Calculated properties

We ran r2SCAN on LaCaPH2 (Cmcm, orthorhombic) and found that its unit cell volume is 356.0 Å³ and its number of formula units Z is 4.
When Cs2CdGe3Se8 (P212121) is calculated with revPBE+D3, the unit cell volume (56 atoms) is 1696 Å³.
When ZrHf7N8 (P-6m2, hexagonal) is calculated with MACE-MPA-0 (machine-learned potential), the cell volume V is 187.9 Å³, the number of formula units Z is 1 and the volume per atom is 11.74 Å³.
We ran MACE-MPA-0 (machine-learned potential) on CoIrMo (P2_1/m, monoclinic) and found that its cell volume is 80.96 Å³ and its number of formula units Z is 2.